CrTe2F in R-3m, No. 166 by r2SCAN+rVV10 => magnetic moment at the Cr site 3.12 Bohr magnetons, magnetic moment at the Te site -0.08 Bohr magnetons
Zr3CrMn8 in P1 by r2SCAN meta-GGA => per-atom electron population of the occupied Zr(4d) states 3.3, Zr 4d-band center vs. EF (occupied states) -1.83 eV, per-atom electron population of the occupied Cr(3d) states 4.9, Cr 3d-band center vs. EF (occupied states) -1.87 eV, per-atom electron population of the occupied Mn(3d) states 5.6, Mn 3d-band center vs. EF (occupied states) -2.90 eV
AlAuHf in P-62m, No. 189 by r2SCAN meta-GGA => modulus of elasticity in shear 76.6 GPa, Young modulus 197 GPa, Poisson's ratio 0.29, density ρ 12.3 g/cc, bulk modulus 153 GPa, A^U 0.34
PdGe13Si17P in P1, No. 1 by r2SCAN meta-GGA => plasma energy 1.54 eV, rms band velocity at the Fermi level 3.67 ×10⁵ m/s, ρλ 81.9 ×10⁻¹⁶ Ω m², minimum plasma frequency 0.68 eV, highest plasma frequency ωp in any direction 2.42 eV, product of bulk resistivity and mean free path (ρ0λ) along the optimal axis 35.2 ×10⁻¹⁶ Ω m²
Ba3SiS5 in Pnma, No. 62, holes by HSE06 + SOC => Seebeck coefficient (1e+18 cm⁻³ doping, 300 K) 679 uV/K, Seebeck coefficient (1e+19 cm⁻³ doping, 300 K) 482 uV/K, Seebeck coefficient (1e+20 cm⁻³ doping, 300 K) 293 uV/K, Seebeck coefficient (1e+21 cm⁻³ doping, 300 K) 122 uV/K
C12H12ErNaO12 in C2221, No. 20 by r2SCAN+rVV10 => enthalpy of formation -0.99 eV/atom
Zr2HfC3 in P-3m1, No. 164 by r2SCAN meta-GGA => enthalpy of formation -1.03 eV/atom
Ca3Ga2N4 in C2/c, holes by r2SCAN + SOC => peak thermoelectric power factor per relaxation time at 300 K for a thermopower magnitude of 100 μV/K or more 4.5 ×10¹⁰ W/(m K² s)
RaSe3 in P-421m, No. 113 by r2SCAN+rVV10 => convex hull distance ΔE_hull 0.0 meV/atom, atomisation energy per atom 3.66 eV/atom, density ρ 6.43 g/cc, spin-orbit-corrected formation energy per atom -1.215 eV/atom
a-(HfO2)0.56(ZrO2)0.44 by r2SCAN+rVV10 (remark: a learned potential made the glass; this method failed its lab check; its conductivities tend to be low) => κAF at 300 K 0.899 W/(m K), Dth at 300 K 0.353 mm²/s
Ni2GeS4 in Fd-3m, No. 227 by GGA-PBEsol => volume 16.3 Å³/atom
Cr2Ga in P-3m1, (01-11) surface by r2SCAN+rVV10 => electron work function 4.49 eV